Simulation summary

* Co3Pt4W2 [C2/m, No. 12]: PET-OMat-S (machine-learned potential) Hill shear modulus 109.5 GPa, Young's modulus (Voigt–Reuss–Hill average) 285.5 GPa, Poisson's ratio (Voigt–Reuss–Hill average) 0.304, longitudinal sound speed in the polycrystalline material 4.715 km/s, polycrystalline transverse sound velocity 2.503 km/s, Debye characteristic temperature from elastic data 345.6 K